First-principles data

## monoclinic Ga₈AsBr₈Cl₇ [C2, #5]
rev-vdW-DF2 results
unit-cell volume (48 atoms): 1426 Å³

## Pd5Pb [R32]
EAM (force field) results
unit-cell volume (hexagonal axes): 306.4 Å³
number of formula units Z: 3
volume per atom: 17.02 Å³

## cubic ErAu₅ [F-43m, #216]
MS1 results
unit-cell volume (24 atoms): 451.4 Å³

## Zr2MoAu [Fm-3m]
DFT (PBEsol) results
unit-cell volume (16 atoms): 296.5 Å³

## hexagonal KMo₂SbSe [P-6m2, #187]
r2SCAN+rVV10 results
unit-cell volume (Z = 3): 436.2 Å³
volume per atom: 29.08 Å³

## monoclinic TlIn₁₈Sb₅S₃₆ [Pm, #6]
HSEsol results
unit-cell volume: 1378 Å³
number of atoms in the cell: 60

## hexagonal BaPtO₃ [P6₃/mmc, #194]
r2SCAN meta-GGA results
unit-cell volume (Z = 6): 422.1 Å³
volume per atom: 14.07 Å³

## monoclinic MnTaO₄ [C2/m, #12]
DFT (PBE) results
unit-cell volume: 314.8 Å³
number of formula units Z: 4

## Si2Te [Cmcm]
vdW-DF-cx results
unit-cell volume: 303.7 Å³
number of atoms in the cell: 12

## cubic HgPd₂Ag [Fm-3m, #225]
HSE06 hybrid DFT results
unit-cell volume: 269.7 Å³
number of atoms in the cell: 16

## cubic SrLi [Pm-3m, #221]
DFT (PBE) results
unit-cell volume: 76.11 Å³
number of atoms in the cell: 2
volume per atom: 38.06 Å³

## SiSn [R-3m]
DFT (PBE) results
unit-cell volume (hexagonal axes): 334.2 Å³
number of formula units Z: 6
volume per atom: 27.85 Å³